Computed values

Formula & Symmetry & Method & Remark & Largest spin moment on one atom [μB] \\
\hline
Na6CrFeSi2C2O14 & Pm & LDA+U & not the ground state & 4.212 \\